Calculated properties

According to GGA-PBEsol, monoclinic Mg$_2$CdZnSe$_3$S (Cm, No. 8) has a volume of the conventional unit cell of 394.9 Å³ and a number of atoms in the cell of 16.
At the r2SCAN meta-GGA level, hexagonal intermetallic Ir$_2$SnPb (P-6m2, No. 187) shows a unit-cell volume (Z = 1) of 81.17 Å³.
At the GGA-PBEsol level, cubic intermetallic LaZn (Pm-3m, No. 221) shows a unit cell volume (Z = 1) of 50.16 Å³.
At the GFN1-xTB (tight binding) level, orthorhombic Ga$_3$AlAs$_3$Sb (Amm2, No. 38) shows a unit-cell volume (16 atoms) of 394.0 Å³.
At the r2SCAN meta-GGA level, orthorhombic cesium mercury chloride (Cs$_2$HgCl$_4$) (Ama2, No. 40) shows a unit cell volume (28 atoms) of 1075 Å³.
According to SevenNet-0 (machine-learned potential), tetragonal intermetallic PuGa (I4/mmm, No. 139) (remark: doubtful) has a unit cell volume (16 atoms) of 362.5 Å³ and a volume per atom of 22.65 Å³.
According to r2SCAN meta-GGA, rhombohedral zirconium tin nitride (ZrSnN$_2$) (R3m, No. 160) has a cell volume V (hexagonal axes) of 199.8 Å³ and a number of formula units Z of 3.
According to r2SCAN meta-GGA, orthorhombic titanium zirconium oxide (TiZrO$_4$) (Cmmm, No. 65) has a unit-cell volume of 139.4 Å³ and a number of formula units Z of 2.
According to DFT-LDA, monoclinic ordered Hf$_{0.5}$Zr$_{0.5}$S$_3$ (Pm, No. 6) has a volume of the conventional unit cell of 154.5 Å³ and a number of atoms in the cell of 8.
At the CHGNet 0.3.0 (machine-learned potential) level, monoclinic GeSiO$_4$ (Pc, No. 7) shows a unit cell volume of 186.6 Å³, a number of formula units Z of 2 and a volume per atom of 15.55 Å³.
According to r2SCAN meta-GGA, cubic ThO$_2$ has a conventional cell volume of 175.8 Å³ and a number of atoms in the cell of 12.
At the r2SCAN meta-GGA level, Cu2RhO2F (Cmcm) shows a unit-cell volume (24 atoms) of 305.8 Å³ and a volume per atom of 12.74 Å³.
At the PET-OMAD-S (machine-learned potential) level, tetragonal ordered Ti$_{0.5}$Zr$_{0.5}$N (P4/mmm, No. 123) shows a volume of the conventional unit cell of 42.61 Å³ and a number of atoms in the cell of 4.
At the GGA-PBE level, rhombohedral Tc$_4$Fe$_2$GeSi (R-3m, No. 166) shows a cell volume V (hexagonal axes) of 319.4 Å³ and a number of atoms in the cell of 24.
At the r2SCAN meta-GGA level, hexagonal tungsten nitride (WN$_2$) (P-6m2, No. 187) shows a volume of the conventional unit cell of 28.56 Å³ and a number of atoms in the cell of 3.
According to r2SCAN meta-GGA, tetragonal rubidium sodium copper selenide (RbNaCu$_2$Se$_4$) (P4/m, No. 83) has a unit-cell volume of 200.7 Å³, a number of formula units Z of 1 and a volume per atom of 25.09 Å³.